{"formula": "orthorhombic Ag2SiO3 (silver metasilicate)", "sg": "P2_12_12_1", "case": "(001) in-plane biaxial strain of +1.5%", "xc": "HSE06", "computed band gap [eV]": 2.09}